r²SCAN with HSE06 band edges run on Ba₃Ir(CN)₃ [P6₃/m, #176], point defect S_N, in the growth that favours it most finished: formation energy with Fermi level at valence band top (charge +1) = 2.96 eV, formation energy with Fermi level at valence band top (charge -1) = 4.15 eV
r2SCAN meta-GGA run on Ga₃BN₄(110) surface [Cm, #8], top layer Ga, then N and, on the other side, top layer N, then Ga and N finished: mean surface energy = 2.01 J/m², mean tensile surface stress averaged over directions = -0.7 N/m
HSE06 hybrid DFT run on SrSc₂Se₄ [Pnma, #62] finished: calculated least direct gap = 1.80 eV, calculated band gap with spin-orbit coupling = 1.72 eV
r2SCAN meta-GGA run on GaAs, (V_Ga + C_As) complex (remark: C_As–v_Ga can rearrange into a lower defect) finished: transition level above valence band (-1/-2) = 0.28 eV, transition level above valence band (-2/-3) = 0.50 eV
HSE06+D3(BJ) run on TaVS₄ [C2/m, #12] finished: volume = 17.5 Å³ per atom
r2SCAN meta-GGA run on V3Rh3Ir2 [Immm] finished: unscreened plasma energy of free electrons = 4.66 eV, least unscreened plasma energy over polarisations = 3.33 eV, plasmonic quality −ε1/ε2 at 633 nm = 0.00, sunlight absorbed by an opaque piece = 32 %, daylight through a 10 nm film = 8 %, width of hyperbolic range = 0.00 eV
PBEsol+DMFT run on VTlF₂(112̄0) surface [R3̄m, #166], 6.5 Å film finished: largest lasting moment of a d shell in the paramagnet = 2.973 μB, largest instantaneous moment of a d shell = 3.006 μB
r2SCAN meta-GGA run on Y₂AgF₈ [C2/m, #12], on the lattice of La2AgF8 finished: density of states within about 0.4 eV of the Fermi level = 0.225 states/eV per atom
r2SCAN meta-GGA run on ScHf₂Sb [Cmcm, #63] finished: reflectance (450 nm) = 44 %, reflectance (550 nm) = 42 %, reflectance (633 nm) = 48 %, reflectance (650 nm) = 48 %
r2SCAN meta-GGA run on AgAl₃O₅ [P6̄m2, #187] finished: volume = 10.0 Å³ per atom
r²SCAN+U run on BiNiO₃(121) surface [P2₁/m, #11], top layer 3 O, then O, from the bulk band edges finished: surface electron affinity = 5.47 eV
r2SCAN meta-GGA run on La₂Ir₃Ga₅ [Ibam, #72] finished: absorption of a small sphere in water (400 to 700 nm) = 15 μm²/μm³, absorption of a small sphere in water (700 to 1350 nm) = 6.0 μm²/μm³